First-principles data

- SnNiF₄ (space group #2): HSE06 calculated minimum direct band gap 4.35 eV, calculated band gap including spin-orbit coupling 4.27 eV
- Sr₂CN₂Cl₂ (space group #12), oxygen substituting for nitrogen, at the chemical potential limit most favorable to the defect: r²SCAN with HSE06 band edges (remark: further charges may be stable) formation energy at the VBM for charge state +1 -1.13 eV, formation energy at the VBM for charge state 0 2.56 eV, formation energy at the VBM for charge state -1 6.25 eV
- CrW₃P₈ (space group #8): r²SCAN resistivity–mean free path product along the worst axis 105 ×10⁻¹⁶ Ω m²
- telluronevskite (Bi₃TeSe₂) (space group #164): r²SCAN+rVV10 Im ε_inter at ħω = 0.5 eV 23, Im ε_inter at ħω = 0.75 eV 20, Im ε_inter at ħω = 1 eV 17, Im ε_inter at ħω = 1.25 eV 16, Im ε_inter at ħω = 1.5 eV 19, Im ε_inter at ħω = 2 eV 30